DFT results

C26H26Cd2N4O10 (space group P-1) | r²SCAN+rVV10 | C24: -2.8 GPa | C25: 2.3 GPa | C26: 0.4 GPa | C34: 5.1 GPa | C35: 18.6 GPa | C36: -0.4 GPa
cesium manganese chloride CsMnCl3 (space group #166) | r²SCAN+U+rVV10 | C11: 42.8 GPa | C12: 14.7 GPa | C13: 13.2 GPa | C33: 56.5 GPa | C44: 11.3 GPa | C14: 0.8 GPa
ScZr5Ru4 intermetallic (space group #123) | r²SCAN | C11: 295 GPa | C12: 81.5 GPa | C13: 86.3 GPa | C33: 145 GPa | C44: 66.1 GPa | C66: 56.3 GPa
Ni3Pt2Cu2 intermetallic (space group #12) | r²SCAN | C46: 0.7 GPa
CsCl-type MgLa | r²SCAN | C11: 45.8 GPa | C12: 28.6 GPa | C44: 37.2 GPa
LaCuZn2 intermetallic (space group #216) | r²SCAN (remark: elastically unstable) | C11: 105 GPa | C12: 54.6 GPa | C44: -11.3 GPa
C4H8AsOPS2 (space group P-1) | r²SCAN+rVV10 | C24: -4.5 GPa | C25: 2.3 GPa | C26: -1.1 GPa | C34: -0.3 GPa | C35: -3.9 GPa | C36: -1.6 GPa
WGdO4Cl (space group #12) | r²SCAN | C46: 3.8 GPa
LaCo2Al9 intermetallic (space group #191) | r²SCAN | C11: 168 GPa | C12: 80.6 GPa | C13: 54.4 GPa | C33: 186 GPa | C44: 76.9 GPa
Mo8O23 (space group P2/c) | r²SCAN+U | C46: -0.3 GPa
PdAu2In6 intermetallic (space group #71) | r²SCAN | C44: 29.4 GPa | C55: 21.7 GPa | C66: 29.8 GPa
RbNa2Fe3P4O14Cl (space group #15) | r²SCAN+U | C11: 112 GPa | C12: 32.0 GPa | C13: 54.0 GPa | C22: 117 GPa | C23: 40.3 GPa | C33: 114 GPa